tetragonal ordered CsBa0.25Sr0.75Bi in I-42m, -0.8% biaxial strain in the (001) plane; HSE06; lattice strain perpendicular to the (001) planes 0.707 %
tetragonal HfCuSi2 in P4/nmm, +1.2% biaxial strain in the (001) plane; r²SCAN; lattice strain perpendicular to the (001) planes -1.215 %
tetragonal Ga3PAs2 in I-4m2, -1.2% biaxial strain in the (001) plane; r²SCAN; lattice strain perpendicular to the (001) planes 1.024 %